Calculated properties

| Crystal | Space group | Theory | Result |
|---|---|---|---|
| L10 AuCu | P4/mmm | r2SCAN+rVV10 | unit-cell volume 28.80 Å³; number of formula units Z 1 |
| monoclinic KEuCuH4 | P21/m, No. 11 | r²SCAN | unit cell volume 217.4 Å³; number of atoms in the cell 14 |
| orthorhombic Ni2CoO6 | Pnnm, No. 58 | r²SCAN | unit cell volume 153.4 Å³; number of formula units Z 2 |
| tetragonal Ti4IrPt | P4/mmm, No. 123 | HISS | unit-cell volume 91.67 Å³; number of atoms in the cell 6 |
| tetragonal BiPt2O4 | I41/a, No. 88 | PBE | cell volume V 368.2 Å³; number of formula units Z 4 |
| cubic MgZrZn2 | Fm-3m, No. 225 | r²SCAN | unit cell volume 279.2 Å³; number of atoms in the cell 16 |
| orthorhombic Ag2SnSe3 | Imm2, No. 44 | PBEsol | unit cell volume (12 atoms) 323.4 Å³; volume per atom 26.95 Å³ |
| cubic TaNb | Pm-3m, No. 221 | PBE | unit cell volume (2 atoms) 36.51 Å³ |
| monoclinic barium calcium tungstate | C2/m, No. 12 | LDA | unit cell volume (20 atoms) 283.6 Å³; volume per atom 14.18 Å³ |
| orthorhombic tetraindium triselenide | Pnnm, No. 58 | r2SCAN+rVV10 | unit cell volume 775.6 Å³; number of atoms in the cell 28; volume per atom 27.70 Å³ |
| InAlHf2O6 | P4/mmm | MACE-MPA-0 (machine-learned potential) | unit cell volume 141.1 Å³; number of atoms in the cell 10 |
| monoclinic Al3GaS4Se2 | Cm, No. 8 | PBEsol | conventional cell volume 481.5 Å³; number of atoms in the cell 20 |
| NbVSe5 | Cm | PBEsol | unit cell volume 375.4 Å³; number of atoms in the cell 14 |
| cubic MgZnIn2F6 | Fm-3m, No. 225 | r²SCAN | unit cell volume 548.8 Å³; number of atoms in the cell 40 |
| cubic SrNbO3 | - | WC | cell volume V (5 atoms) 65.43 Å³ |
| trigonal Hf3TaAl2C2 | P3m1, No. 156 | PBEsol | volume of the unit cell (Z = 1) 125.7 Å³; volume per atom 15.71 Å³ |
| rhombohedral BaMgAgAl | R3m, No. 160 | r²SCAN | cell volume (hexagonal axes) 354.7 Å³; number of atoms in the cell 12; volume per atom 29.56 Å³ |
| trigonal SrSn2Se3 | P-3m1, No. 164 | PBEsol | conventional cell volume 167.4 Å³; number of formula units Z 1; volume per atom 27.90 Å³ |
| Zn2NCl | P-4m2 | r²SCAN | volume of the conventional unit cell (4 atoms) 64.40 Å³ |
| rhombohedral HfSnN2 | R3m, No. 160 | r²SCAN | unit cell volume (hexagonal axes) 193.3 Å³; number of formula units Z 3 |
| Ra6BiBr8 | R-3 | r2SCAN+rVV10 | volume of the unit cell (hexagonal axes) 1936 Å³; number of atoms in the cell 45; volume per atom 43.03 Å³ |
| lucabindiite (KAs4O6Cl) | - | HSE06 | volume of the unit cell (Z = 1) 219.5 Å³ |
| Hf3Ti3C4Bi2 | P3m1 | r²SCAN | volume of the conventional unit cell 180.8 Å³; number of formula units Z 1 |
| monoclinic C3BrN | P21/m, No. 11 | rev-vdW-DF2 | unit-cell volume 186.0 Å³; number of atoms in the cell 10; volume per atom 18.60 Å³ |
| orthorhombic tin monosulfide | Pnma, No. 62 | PBEsol | cell volume (Z = 4) 187.8 Å³; volume per atom 23.48 Å³ |
| orthorhombic In3Ga2PSb4 | Imm2, No. 44 | PBEsol | unit-cell volume 604.0 Å³; number of formula units Z 2 |
| monoclinic Cd2MgSeTe2 | C2, No. 5 | r²SCAN | unit-cell volume (12 atoms) 334.5 Å³ |
| monoclinic Y6GeTe3Se2 | C2/m, No. 12 | r²SCAN | conventional cell volume (24 atoms) 647.4 Å³ |
| Fr3Ag3Sb2 | R-3m | PET-MAD-S 1.6 (machine-learned potential) | unit-cell volume (hexagonal axes) 942.1 Å³; number of atoms in the cell 24 |
| cubic Y2O3 | Ia-3 | SevenNet-0 (machine-learned potential) | unit cell volume 1226 Å³; number of atoms in the cell 80 |
| hexagonal CaPd5 | P6/mmm, No. 191 | PET-OMAD-S (machine-learned potential) | unit-cell volume (Z = 1) 105.0 Å³; volume per atom 17.50 Å³ |
| orthorhombic Ta6MoW4Ni | Imm2, No. 44 | PBEsol | cell volume V (24 atoms) 387.6 Å³ |